Simulation summary

formula & space group & method & remark & energy of mixing from In2TeS5 and Ga2TeS5 in the P1 structure [meV/atom] \\
\hline
InGaTeS$_5$ & P1 & r²SCAN & doubtful: the cell and its end members may not have kept one structure & -0.703 \\